Compound & Space group & Functional & Result \\
\hline
Re$_{3}$K$_{2}$Se$_{6}$ & C2/c & DFT-r2SCAN & conventional cell volume 2179 Å³; number of atoms in the cell 88 \\
WGe$_{2}$ (tungsten digermanide) & I4/mmm & PET-MAD-S 1.6 (machine-learned potential) & conventional cell volume 90.12 Å³; number of formula units Z 2; volume per atom 15.02 Å³ \\
NiNbGe & P$\bar{6}$2m & DFT-PBEsol & conventional cell volume (9 atoms) 125.8 Å³ \\
Ni$_{4}$K$_{2}$TeSe$_{3}$ & Amm2 & DFT-r2SCAN & conventional cell volume 422.5 Å³; number of atoms in the cell 20 \\
Li$_{4}$ZrO$_{5}$ & C2/m & r2SCAN+rVV10 & conventional cell volume (Z = 12) 1111 Å³ \\
Pb2CdSnSe4 & R3m & PET-MAD-S 1.6 (machine-learned potential) & conventional cell volume (hexagonal axes) 655.2 Å³; number of formula units Z 3 \\
SnGeSb$_{4}$Te$_{8}$ & Cm & DFT-PBE & conventional cell volume (28 atoms) 967.7 Å³ \\
Ca$_{2}$Si$_{3}$O$_{8}$ & P2$_{1}$/c & DFT-HSE06 & conventional cell volume (52 atoms) 858.5 Å³ \\
RhOs$_{3}$Si$_{4}$ & R3 & DFT-r2SCAN & conventional cell volume (hexagonal axes) 321.1 Å³; number of formula units Z 3 \\
BeNiCoSi & F$\bar{4}$3m & BEEF-vdW & conventional cell volume (16 atoms) 159.7 Å³ \\
WTa$_{2}$ & P4/mmm & MACE-MPA-0 (machine-learned potential) & conventional cell volume 105.1 Å³; number of atoms in the cell 6 \\
ZrSc & C2/m & DFT-r2SCAN & conventional cell volume 191.0 Å³; number of atoms in the cell 8; volume per atom 23.87 Å³ \\
α-titanium carbosilicide & - & PBEsol, at 300 K with vibrations, on the crystal relaxed again in that & conventional cell volume (12 atoms) 142.3 Å³ \\
ZnRuLaSr$_{3}$O$_{8}$ & Amm2 & DFT-PBEsol & conventional cell volume 381.0 Å³; number of formula units Z 2; volume per atom 13.61 Å³ \\
ZnTcZr & Cmcm & DFT-PBE & conventional cell volume 208.0 Å³; number of atoms in the cell 12; volume per atom 17.33 Å³ \\
Zn$_{2}$MgTe$_{3}$ & Cmc2$_{1}$ & DFT-r2SCAN & conventional cell volume (Z = 4) 727.0 Å³ \\